When Sm2Tc2O7 in Fd-3m, no. 227 is calculated with r2SCAN meta-GGA (remark: 4f levels left out), the computed bandgap is 1.5 eV.
When Mg2Ge in P-62m is calculated with HSE06 hybrid DFT, the computed bandgap is 0.0 eV. As measured, Mg2Ge (Fm-3m) has a band gap of 0.53 eV (300 K, indirect).